## CuAuWTe4 (#112), temperature: 600, bands: hse06, carriers: holes, doping: 19
phonons at Γ and the response to a field (r2SCAN) results
static dielectric constant used in AMSET: 10.0
effective phonon energy for polar optical scattering: 12 meV

## Cu2Mg3(AsO4)4 (P1)
phonons at Γ and the response to a field (r2SCAN+U) results
static dielectric constant used in AMSET: 8.1
effective phonon energy for polar optical scattering: 53 meV